Simulation summary

compound & symmetry & theory & bulk modulus B [GPa] \\
\hline
Sr$_{24}$Hf$_6$O$_{35}$S & P1 & DFT-r2SCAN & 92 \\